Computed values

an independent-particle absorption spectrum (r2SCAN, shifted to G0W0's gap) predicts that MoTaKO6 (#35) has a birefringence Δn at 285 nm of 0.156, an index of refraction at 285 nm of 2.93 and a theoretical absorption onset relative to the band gap of 0.74 eV.